Simulation summary

| formula | symmetry | system | method | remark | result | experiment |
|---|---|---|---|---|---|---|
| Y₄CuGe₈ | Pmm2, orthorhombic | - | r²SCAN | - | real part of the relative permittivity at 633 nm -1.5; imaginary part of the dielectric constant at a wavelength of 633 nm 18 | - |
| BaMgHgF₆ | Imma, orthorhombic | - | r²SCAN | - | me* (DOS) 0.68 m0; effective density of states in the conduction band at 300 K 1.4e+19 cm⁻³; CB1–CB2 separation 1.81 eV; hole effective mass mp* 3.4 m0; density-of-states mass md* for holes 6.7 m0; valence-band effective DOS at 300 K 4.4e+20 cm⁻³ | - |
| ThNF (thorium nitride fluoride) | R3̄m, rhombohedral | C incorporated on the N sublattice | r²SCAN with HSE06 band edges | - | luminescence band width at 300 K for capture of an electron by the defect with charge 0 0.46 eV | - |
| BeCN2 | I-4m2 | at 600 K | r²SCAN | - | median mean free path Λ of thermal energy carriers 12 nm; median speed of heat-carrying phonons 5.9 km/s; median relaxation time τ of the heat carriers 2.2 ps | - |
| Sc₂Hg₃Sb₄ | P4̄3m, cubic | - | vdW-DF2 | - | average electron effective mass 0.45 m0 | - |
| Ag2ZnGeS4 | Pmn21 | electrons | HSE06 with spin–orbit coupling | - | thermopower at 600 K for a doping level of 1e+18 cm⁻³ -385 μV K⁻¹; thermopower at 600 K for a doping level of 1e+19 cm⁻³ -197 μV K⁻¹; thermopower at 600 K for a doping level of 1e+20 cm⁻³ -65 μV K⁻¹ | - |
| NiAlCr4S8 | F-43m | - | r²SCAN | - | calculated bandgap 0.8 eV | - |
| MgNiPt₂ | I4/mmm, tetragonal | - | r²SCAN | - | main component Vzz of the EFG tensor at Mg -0.77 ×10²¹ V/m²; EFG asymmetry parameter η at the Mg site 0.00; absolute value of the nuclear quadrupole coupling constant of magnesium 3.72 MHz; maximum magnesium nuclear quadrupole resonance (NQR) frequency 1.12 MHz; main component Vzz of the EFG tensor at Ni 8.00 ×10²¹ V/m²; EFG asymmetry parameter η at the Ni site 0.00 | - |
| C₁₀H₈MnN₆O₄S₂ | P1̄, triclinic | - | r²SCAN+rVV10 shifted to the HSE06 gap | - | refractive index at 589 nm in a direction 30° from the a axis 1.98; n(589 nm) at 50° from the b axis 2.39; index of refraction at 589 nm for light polarized 30° from the c-axis 4.00 | - |
| Mn₂FeNbO₆ | R3, rhombohedral | - | r²SCAN+U | - | phonon free energy at 50 K 62 meV per atom; phonon free energy at 100 K 60 meV per atom; phonon free energy at 200 K 51 meV per atom; phonon free energy at 298 K 35 meV per atom; phonon free energy at 600 K -54 meV per atom; phonon free energy at 1000 K -227 meV per atom | - |
| VSn | P6/mmm | - | TM | - | density of electronic states g(E) within roughly 0.2 eV on either side of the Fermi level 0.819 states/eV per atom | - |
| ZnNiVO₄ | Imma, orthorhombic | - | r²SCAN+U | - | enthalpy of formation -1.9 eV atom⁻¹ | - |
| rock-salt rubidium fluoride | Fm3̄m, cubic | - | r²SCAN | - | unit cell dimension a 5.640 angstrom | a = 5.63 Å (NaCl structure, x-ray diffraction) |
| CsRbMgCrH6 | P3m1 | no spin | r²SCAN | - | unit cell dimension a 6.238 angstrom; cell parameter along the c axis 4.992 angstrom; D_calc 2.968 g/cm³; average distance from each atom to its closest neighbor 2.041 angstrom | - |
| C₁₅H₈F₃NO₂ | Cc, monoclinic | - | r²SCAN+rVV10 | - | N 2p electron count per atom (filled states) 3.5; occupied N 2p band centre relative to the VBM -5.39 eV; F 2p electron count per atom (filled states) 5.1; occupied F 2p band centre relative to the VBM -5.80 eV | - |
| PbGe₇ | R3, rhombohedral | - | GFN1-xTB (tight binding) | - | B0 61 GPa | - |
| RuZnGe4 | I4/mcm | - | r²SCAN | - | G-modulus 75.8 GPa; Young's modulus 187 GPa; Poisson's coefficient ν 0.23; D_calc 7.79 g/cm³; bulk modulus 117 GPa; universal elastic anisotropy (AU) 0.33 | - |
| cubic Laves phase LuAl₂ | Fd3̄m, cubic | - | r²SCAN | - | imaginary part of the dielectric constant due to interband transitions at 0.5 eV 57; imaginary part of the dielectric constant due to interband transitions at 0.75 eV 33; imaginary part of the dielectric constant due to interband transitions at 1 eV 21; imaginary part of the dielectric constant due to interband transitions at 1.25 eV 20; imaginary part of the dielectric constant due to interband transitions at 1.5 eV 34; imaginary part of the dielectric constant due to interband transitions at 2 eV 41 | - |
| C8H11N3O6S | P-1 | - | r²SCAN+rVV10 | - | electron mass 9° off the [11̄0] direction 2.6 m0; electron mass 2° off the [110] direction 7.2 m0 | - |
| P2₁/c Ba₂Bi₂O₅(100) on top of P6₃mc ZnS(101̄0) [4H polytype] | - | - | r²SCAN+rVV10 | - | interface separation energy 0.528 J m⁻²; minimum interfacial distance 1.87 angstrom; potential step due to the interface dipole -0.984 eV | - |
| BiCrTiO₆ | P4₂nm, tetragonal | - | r²SCAN+U | - | main component Vzz of the EFG tensor at Bi -12.3 ×10²¹ V/m²; EFG asymmetry parameter η at the Bi site 0.43; absolute value of the nuclear quadrupole coupling constant of bismuth 125 MHz; maximum bismuth nuclear quadrupole resonance (NQR) frequency 20.6 MHz; main component Vzz of the EFG tensor at Cr 0.95 ×10²¹ V/m²; EFG asymmetry parameter η at the Cr site 0.73 | - |
| HoN | Fm-3m | - | OFR2 | - | unit cell dimension a 4.832 angstrom | a = 4.874 Å (NaCl type) |
| CaMoₓFe₁₋ₓO₃ (x = 0.25) | Pnma, orthorhombic | disordered solid solution | HSE | - | calculated bandgap 1.2 eV | - |
| PdNb₂S₆ | C2/m, monoclinic | +2% uniaxial strain along [010] | rev-vdW-DF2 | - | density of electronic states g(E) within roughly 0.2 eV on either side of the Fermi level 0.145 states/eV per atom | - |
| BaMg2Ir | Cmcm | - | r²SCAN | - | imaginary part of the dielectric constant due to interband transitions at 3 eV 10; imaginary part of the dielectric constant due to interband transitions at 5 eV 3.4 | - |
| Zn₃Mn₂Ta₄O₁₆ | P1, triclinic | - | r²SCAN+U | - | Mn-site μ_spin magnitude (incl. SOC) 3.35 μ_B | - |
| La₄PTe₂Se | P2/m, monoclinic | - | r²SCAN+rVV10 | - | mean atomic volume 31 Å3/atom | - |
| taaffeite (Mg₃BeAl₈O₁₆) | - | - | r²SCAN | - | mean vibrational wavenumber of the Mg sublattice 366 cm⁻¹; mean vibrational wavenumber of the Be sublattice 686 cm⁻¹; mean vibrational wavenumber of the Al sublattice 439 cm⁻¹; mean vibrational wavenumber of the O sublattice 526 cm⁻¹ | - |
| Ag₇Zn₅In | Imm2, orthorhombic | - | r²SCAN | - | Ag 4d electron count per atom (filled states) 9.9; band center ε_4d − EF of occupied Ag states -5.10 eV; Zn 3d electron count per atom (filled states) 10; band center ε_3d − EF of occupied Zn states -7.83 eV; In 5s electron count per atom (filled states) 1.6; band center ε_5s − EF of occupied In states -5.06 eV | - |
| WO₃ (tungstic oxide) | Pm3̄m, cubic | - | HSE | doubtful | lowest optical phonon frequency at Γ (imaginary shown as negative) -332.8 cm⁻¹ | - |
| Li₆MgH₈ | Fm3̄m, cubic | - | r²SCAN | - | distance to the convex hull 20 meV per atom; cohesive energy 2.40 eV atom⁻¹; D_calc 0.91 g/cm³ | - |
| bismuthinite (Bi2S3) | Pnma | -2.4% uniaxial strain along [001], other dimensions held | PET-OMat-S+D3(BJ) (machine-learned potential) | - | lowest optical phonon frequency at Γ (imaginary shown as negative) 36.34 cm⁻¹ | - |